DFT results

Q: What does r2SCAN meta-GGA give for VMnOsSi [F-43m]?
A: The volume of the conventional unit cell is 194.2 Å³, the number of formula units Z is 4 and the volume per atom is 12.14 Å³.

Q: What does r2SCAN meta-GGA give for EuPt2 [P6_3/mmc]?
A: The cell volume V is 233.6 Å³ and the number of atoms in the cell is 12.

Q: What does r2SCAN meta-GGA give for Sc8C3O5 [P4_132]?
A: The volume of the conventional unit cell (Z = 4) is 746.9 Å³.

Task: estimate the MACE-MPA-0 (machine-learned potential) result for KGaS2 [Pna21].
Answer: cell volume (Z = 4) 421.0 Å³ and volume per atom 26.31 Å³

Q: What does DFT (PBEsol) give for Zr6TiVN2 [Cm]?
A: The cell volume is 347.4 Å³ and the number of formula units Z is 2.

Q: What does r2SCAN meta-GGA give for Li4Cr3Ti3V2O16 [Cm]?
A: The cell volume V (Z = 2) is 553.3 Å³.

Q: What does r2SCAN meta-GGA give for CuCd2GaTe2S2 [C2]?
A: The unit cell volume (16 atoms) is 418.4 Å³ and the volume per atom is 26.15 Å³.

Q: What does SevenNet-l3i5 (machine-learned potential) give for PtNi3Si4 [Pmc2_1]?
A: The unit cell volume is 207.5 Å³ and the number of formula units Z is 2.

Q: What does r2SCAN meta-GGA give for KTlSc2S4 [P-6m2]?
A: The conventional cell volume (Z = 1) is 184.8 Å³ and the volume per atom is 23.10 Å³.

Q: What does r2SCAN+rVV10 give for Ca3Pb3Bi6Te16 [R-3m]?
A: The unit cell volume (hexagonal axes, 84 atoms) is 2870 Å³.

Q: What does PET-OMAD-S (machine-learned potential) give for RbNa2Sc3S6 [Cm]?
A: The cell volume V is 515.8 Å³ and the number of formula units Z is 2.

Q: What does r2SCAN meta-GGA give for HfZrTi2As2 [I4mm]?
A: The cell volume V (12 atoms) is 209.6 Å³.

Q: What does DFT (PBE) give for Fe2InSn3 [Fmm2]?
A: The cell volume V (24 atoms) is 461.5 Å³.

Q: What does PET-MAD-S 1.6 (machine-learned potential) give for TiNbAl2 [P3m1]?
A: The conventional cell volume is 203.0 Å³, the number of formula units Z is 3 and the volume per atom is 16.91 Å³.

Q: What does MACE-MPA-0 (machine-learned potential) give for MgSn2O3 [Cmc21]?
A: The cell volume V is 438.8 Å³, the number of formula units Z is 4 and the volume per atom is 18.28 Å³.

Q: What does optB86b-vdW give for Ga8Te3S5 [R3m]?
A: The volume of the unit cell (hexagonal axes) is 1214 Å³ and the number of formula units Z is 3.

Task: estimate the r2SCAN meta-GGA result for TaNbMoP3 [Amm2].
Answer: unit cell volume (24 atoms) 369.2 Å³

Task: estimate the HISS result for Ti2CoN [Cmcm].
Answer: unit cell volume 177.0 Å³, number of formula units Z 4 and volume per atom 11.06 Å³

Task: estimate the r2SCAN meta-GGA result for CsGdI4 [Pbcm].
Answer: unit cell volume (24 atoms) 1164 Å³

Task: estimate the DFT (PBE) result for B20 ruthenium monosilicide.
Answer: unit-cell volume 106.2 Å³ and number of formula units Z 4

Q: What does DFT (PBEsol) give for SrPt2B2C [I4/mmm]?
A: The volume of the unit cell is 158.5 Å³, the number of atoms in the cell is 12 and the volume per atom is 13.21 Å³.

Task: estimate the DFT (PBE) result for PtCoNi2Si4 [Pm].
Answer: unit-cell volume 103.3 Å³ and number of atoms in the cell 8

Task: estimate the r2SCAN+rVV10 result for TiMnSb [Pnma] (remark: doubtful).
Answer: unit-cell volume (Z = 4) 216.3 Å³

Q: What does DFT-LDA give for Br [Cmce]?
A: The cell volume is 219.8 Å³ and the number of atoms in the cell is 8.